Q: What does r2SCAN+rVV10 give for CuSn3As5 in Cm?
A: The energy above competing phases is 39 meV/atom, the cohesive energy is 3.36 eV/atom and the states at Fermi level is 0.17 per eV per atom.

Task: estimate the r²SCAN result for CaOs2Ge2 in I4/mmm (remark: with spin-orbit coupling).
Answer: energy above competing phases 63 meV/atom